monoclinic ordered Sn2.5Si0.5N4 [No. 6] by r2SCAN (remark: doubtful: the cell and its end members may not have kept one structure) => energy of mixing from Si3N4 and Sn3N4 in the P63/m structure 78.04 meV/atom